Simulation summary

Within optB88-vdW, MgNb2Rh3 in P4/mmm is found to have a conventional cell volume of 94.19 Å³ and a number of atoms in the cell of 6.
Within HSE06, monoclinic Ag3VO4 is found to have a conventional cell volume (32 atoms) of 493.1 Å³.